First-principles data

At the DFT (PBEsol) level, Ti5WCu4 [P4/mmm] (remark: another spin order may be lower) shows a magnetic moment of 2.64 μB per formula unit.

According to r2SCAN meta-GGA, Fe2TiGa [Fm-3m] has a magnetic moment of 3.69 μB/formula unit.

At the r2SCAN+rVV10 level, LaIrSb [Pnma] shows a net moment of 0.00 μB/formula unit.

At the r2SCAN+U level, KCoO2 [P63/mmc] shows a total magnetic moment per formula unit of 0.00 μB.

At the DFT (PBEsol) level, Zr2Co [I4/mcm] shows a net moment per formula unit of 0.00 μB.

According to r2SCAN meta-GGA, RuAg2Cu3 [P3m1] (remark: another spin order may be lower) has a net moment m per formula unit of 1.07 μB.

According to HSE06 hybrid DFT, zincblende GeC has a magnetic moment of 0.00 μB per formula unit.

At the r2SCAN meta-GGA level, CoF4 [Cmc21] shows a total spin moment per formula unit of 5.0 μB.